Calculations on LaAuGa6 [P4/mmm, No. 123] (under 20 GPa) with optB88-vdW yield a cell volume per atom of 17 Å³ per atom. Calculations on Sn2Si3 [Imm2, No. 44] with DFT-PBEsol yield a cell volume per atom of 25 Å³ per atom.